DFT results

With PET-OMAD-S (machine-learned potential), we obtain for As1 Ga1 In3 Sb3 (space group Amm2, orthorhombic) a volume of the conventional unit cell of 504.6 Å³ and a number of formula units Z of 2. With HISS, we obtain for Cu3 V1 (space group P6$_{3}$/mmc, hexagonal) a volume of the conventional unit cell (Z = 2) of 107.6 Å³.